DFT results

| compound | symmetry | functional | result |
|---|---|---|---|
| NaLi2IrH6 | P-3m1 | SG4 | cell volume V 113.9 Å³; number of atoms in the cell 10; volume per atom 11.39 Å³ |
| HfN₈PbSi₄ | P1, No. 1 | SevenNet-l3i5 (machine-learned potential) | cell volume V (Z = 1) 159.7 Å³ |
| Co₆Nb₄Ta₃ | R3̄m, No. 166 | r²SCAN | unit-cell volume (hexagonal axes) 557.3 Å³; number of formula units Z 3 |
| Ga₂MgSe₄ | P4̄2m, No. 111 | SOGGA | unit-cell volume 171.7 Å³; number of formula units Z 1 |
| RbSrCl2Br | P4/mbm | HSE06 | cell volume (10 atoms) 360.6 Å³ |
| Ag₂CdSe₂SiTe₂ | Fmm2, No. 42 | PET-OMAD-S (machine-learned potential) | conventional cell volume (32 atoms) 888.4 Å³; volume per atom 27.76 Å³ |
| InPt₆Zn | P4/mmm, No. 123 | MACE-MPA-0 (machine-learned potential) | conventional cell volume 127.3 Å³; number of formula units Z 1; volume per atom 15.91 Å³ |
| FePt₂ | I4/mmm, No. 139 | r²SCAN | cell volume V 86.22 Å³; number of formula units Z 2 |
| Hf2MnS4 | C2/m | PBEsol | unit cell volume 250.0 Å³; number of atoms in the cell 14; volume per atom 17.85 Å³ |
| O₉PbSr₃Ti₂ | P3̄m1, No. 164 | PBEsol | unit cell volume (15 atoms) 192.6 Å³ |
| alpha-cristobalite SiO2 | P41212 | non-SCC DFTB (tight binding) | cell volume V (12 atoms) 162.2 Å³; volume per atom 13.52 Å³ |
| In₄NSb₃ | P3m1, No. 156 | HSE06 | unit cell volume (8 atoms) 238.8 Å³ |